La4MnSe7 [Cm]
functional: r²SCAN+rVV10
mean-field ordering temperature: 19 K
Weiss temperature θW: -23 K

Ba3Nb2MoO9 [P-3m1]
functional: DFT-r2SCAN
mean-field ordering temperature: 414 K
Weiss temperature θW: 414 K
magnon energy bandwidth: 159 meV

Sc4Mg3Pt [P4/mmm]
functional: DFT-r2SCAN
mean-field ordering temperature: 86 K
Weiss temperature θW: 73 K
magnon energy bandwidth: 240 meV

BaCoRhAs2 [I-4m2]
functional: DFT-r2SCAN
mean-field ordering temperature: 540 K
magnon energy bandwidth: 268 meV
spin-wave velocity along the fastest direction: 78 km/s

CaFe3O5 [Cmcm]
functional: DFT-r2SCAN
mean-field ordering temperature: 620 K
Weiss temperature θW: -450 K
magnon energy bandwidth: 100 meV
spin-wave velocity along the fastest direction: 23 km/s
minimum spin-wave velocity: 10 km/s

ordered TiI0.5Cl2.5 [Amm2]
functional: r²SCAN+U+rVV10
mean-field ordering temperature: 559 K
Weiss temperature θW: -475 K
magnon energy bandwidth: 310 meV
spin-wave velocity along the fastest direction: 140 km/s

KAcCuO3 [C2/m]
functional: DFT-r2SCAN
mean-field ordering temperature: 435 K
Weiss temperature θW: -329 K
magnon energy bandwidth: 450 meV
spin-wave velocity along the fastest direction: 270 km/s

CsZnCrSe3 [P21/m]
functional: r²SCAN+rVV10
mean-field ordering temperature: 299 K
Weiss temperature θW: 299 K
magnon energy bandwidth: 79 meV
spin-wave stiffness coefficient: 18 meV Å²
exchange stiffness A: 0.14 pJ/m

La3GaSi2 [Pnma]
functional: DFT-r2SCAN
mean-field ordering temperature: 252 K
magnon energy bandwidth: 373 meV

gamma-LiFeO2 [I41/amd]
functional: DFT-r2SCAN
mean-field ordering temperature: 716 K
Weiss temperature θW: -646 K

Fr2CrS2 [Ibam]
functional: DFT-r2SCAN
mean-field ordering temperature: 662 K
Weiss temperature θW: -720 K
magnon energy bandwidth: 85 meV
spin-wave velocity along the fastest direction: 42 km/s

Zr3TiSb2 [Immm]
functional: DFT-r2SCAN
mean-field ordering temperature: 435 K
Weiss temperature θW: -332 K
magnon energy bandwidth: 328 meV

CoTaTe2 [P21/c]
functional: DFT-r2SCAN
remark: With all its spins parallel, the crystal lies 21 meV per spin above this order in r2SCAN+rVV10, which is far less than in the model. So its spins don't follow the model, and none of these values can be relied on
mean-field ordering temperature: 310 K
magnon energy bandwidth: 311 meV
spin-wave velocity along the fastest direction: 130 km/s

Sr2CuO3 [Immm]
functional: DFT-r2SCAN
mean-field ordering temperature: 467 K
Weiss temperature θW: -345 K
magnon energy bandwidth: 498 meV
spin-wave velocity along the fastest direction: 290 km/s

Li4AlCr3O8 [P2/m]
functional: DFT-r2SCAN
mean-field ordering temperature: 262 K
Weiss temperature θW: -312 K
magnon energy bandwidth: 57 meV
spin-wave velocity along the fastest direction: 16 km/s

La2Rh3Sn5 [Ibam]
functional: DFT-r2SCAN
mean-field ordering temperature: 102 K
Weiss temperature θW: 101 K
magnon energy bandwidth: 283 meV

LaSc5Zn6 [Immm]
functional: DFT-r2SCAN
mean-field ordering temperature: 36 K
Weiss temperature θW: 36 K

Na5MnZr2F15 [Cmcm]
functional: r²SCAN+U
mean-field ordering temperature: 28 K
Weiss temperature θW: -28 K
magnon energy bandwidth: 2.9 meV
spin-wave velocity along the fastest direction: 1.6 km/s

La3In4 [Immm]
functional: DFT-r2SCAN
mean-field ordering temperature: 142 K
Weiss temperature θW: 142 K

Ba2Gd2Si4O13 [C2/c]
functional: DFT-r2SCAN
mean-field ordering temperature: 3.1 K
Weiss temperature θW: -2.7 K
magnon energy bandwidth: 0.14 meV
spin-wave velocity along the fastest direction: 0.053 km/s
minimum spin-wave velocity: 0.01 km/s

Rb3KHg2F9 [P-3m1]
functional: DFT-r2SCAN
mean-field ordering temperature: 307 K
Weiss temperature θW: 272 K

BaGeRuO5 [C2/c]
functional: DFT-r2SCAN
mean-field ordering temperature: 884 K
Weiss temperature θW: -738 K
magnon energy bandwidth: 390 meV
spin-wave velocity along the fastest direction: 220 km/s